Simulation summary

r2SCAN with HSE06's opening gives an a-SiO2/largely crystalline HfO2 stack with a dipole layer of 75% Ti/25% Y oxide (remark: a learned potential made the glass) a calculated E_g(slab) of 4.298 eV.